Simulation summary

Mn0.75Nb0.25NiP [#62], random solid solution by r2SCAN => average volume per atom 12 Å^3/atom
Mg4Pt5Ga [#123] by r2SCAN => volume-normalized absorption cross section of a small nanosphere in water (400–700 nm) 19 μm²/μm³, volume-normalized absorption cross section of a small nanosphere in water (700–1350 nm) 5.2 μm²/μm³